According to DFT-r2SCAN, monoclinic Sc$_{16}$MgCo$_{24}$Ir$_{7}$ intermetallic in C2/m has a volume of the conventional unit cell of 1390 Å³ and a number of formula units Z of 2.

At the PBE+D4 level, wurtzite AlP in P6$_{3}$mc shows a volume of the conventional unit cell (4 atoms) of 81.11 Å³ and a volume per atom of 20.28 Å³.

According to DFT-r2SCAN, hexagonal scandium tungsten boride ScWB$_{4}$ in P6/mmm has a volume of the conventional unit cell of 55.02 Å³ and a number of atoms in the cell of 6.

At the MACE-MPA-0 (machine-learned potential) level, Li2TaSbO6 in R-3 shows a volume of the conventional unit cell (hexagonal axes) of 327.2 Å³ and a number of atoms in the cell of 30.